Calculated properties

We ran r2SCAN+rVV10 on Ba$_{3}$Mn$_{9}$Sb$_{2}$As$_{6}$ [I4mm] and found that its density is 5.83 g/cm³, its E$_{hull}$ (compound itself excluded from the hull) is 35 meV atom⁻¹, its energy of cohesion is 3.85 eV per atom and its total density of states (TDOS) at E$_{F}$ is 0.13 per eV per atom.
When BaNiF$_{4}$ [C2/c] is calculated with r2SCAN+U, the density is 5.22 g/cm³ and the E$_{hull}$ (compound itself excluded from the hull) is 86 meV atom⁻¹.
We ran r2SCAN+U+rVV10 on Rb$_{5}$Fe$_{3}$Cl$_{12}$ [Cm] and found that its density is 2.91 g/cm³.
We ran r2SCAN on C14 Laves phase Li2Ca [P63/mmc] and found that its density is 1.05 g/cm³, its E$_{hull}$ (compound itself excluded from the hull) is -18 meV atom⁻¹, its energy of cohesion is 1.77 eV per atom and its total density of states (TDOS) at E$_{F}$ is 0.65 per eV per atom.
When Ir$_{2}$Pt$_{3}$Al$_{2}$P [P$\bar{4}$2m] is calculated with r2SCAN, the density is 15.00 g/cm³, the E$_{hull}$ (compound itself excluded from the hull) is 227 meV atom⁻¹, the energy of cohesion is 5.81 eV per atom and the total density of states (TDOS) at E$_{F}$ is 0.45 per eV per atom.
When PON [Ima2] is calculated with r2SCAN+rVV10, the density is 2.27 g/cm³, the E$_{hull}$ (compound itself excluded from the hull) is 40 meV atom⁻¹ and the energy of cohesion is 5.01 eV per atom.
When Eu$_{2}$Pt$_{2}$O$_{7}$ [Fd$\bar{3}$m] is calculated with r2SCAN+rVV10, the density is 9.89 g/cm³, the E$_{hull}$ (compound itself excluded from the hull) is -149 meV atom⁻¹, the energy of cohesion is 5.34 eV per atom and the total density of states (TDOS) at E$_{F}$ is 0.41 per eV per atom.
We ran r2SCAN+U on tetragonal BaNiO₂ [I4̄2d] and found that its density is 6.16 g/cm³ and its E$_{hull}$ (compound itself excluded from the hull) is 167 meV atom⁻¹.